First-principles data

Calculations on hexagonal ZrAuAl [P6̄2m] with r2SCAN meta-GGA yield a mean atomic volume of 18.6 Å3/atom. Calculations on a neutral Ga-on-Pt antisite in Rh3PtGa2 [P2/m] (24-atom cell, from the pure elements) with HSE06 hybrid DFT (remark: doubtful: it includes the strain energy of another functional's geometry) yield an energy of formation of -1.32 eV.